La2ZnTi3O10 in I-4m2 by G₀W₀@r²SCAN, with spin-orbit coupling where it matters, averaged at 300 K, over all directions -> mean effective mass of conduction electrons from one-shot GW 0.715 m_e